Calculated properties

r2SCAN+rVV10 gives NiV2Se6 (C2/m) a wavelength (dip in reflectance) of 570 nm and a reflectance (dip in reflectance) of 40 %. r2SCAN meta-GGA predicts that Co3Ru (P63/mmc) has a wavelength (dip in reflectance) of 570 nm and a reflectance (dip in reflectance) of 62 %. r2SCAN meta-GGA predicts that Y2PtAs2 (P63mc) has a wavelength (dip in reflectance) of 530 nm and a reflectance (dip in reflectance) of 37 %. r2SCAN meta-GGA predicts that Zr6GeTe2 (P-62m) has a wavelength (dip in reflectance) of 430 nm and a reflectance (dip in reflectance) of 41 %. r2SCAN meta-GGA gives ZrAgAuZn (F-43m) a wavelength (dip in reflectance) of 470 nm and a reflectance (dip in reflectance) of 38 %. r2SCAN meta-GGA predicts that La4CuGa3 (P4/mmm) has a wavelength (dip in reflectance) of 630 nm and a reflectance (dip in reflectance) of 60 %. r2SCAN meta-GGA gives ScAuGa (P-6m2) a wavelength (dip in reflectance) of 460 nm and a reflectance (dip in reflectance) of 40 %. r2SCAN meta-GGA predicts that Ir5Sn6Bi (I4mm) has a wavelength (dip in reflectance) of 510 nm and a reflectance (dip in reflectance) of 46 %.